First-principles data

HSE06 predicts that PbFe2O4 [Ama2] has a unit cell volume (Z = 4) of 440.7 Å³.